orthorhombic Br₉Li₇O₂V₂ (Immm, orthorhombic); r²SCAN+U+rVV10; maximum magnetic moment on an individual atom 1.53 μB; magnetization 0.00 T; energy of the lowest non-ferromagnetic order relative to the ferromagnetic state -7 meV per magnetic atom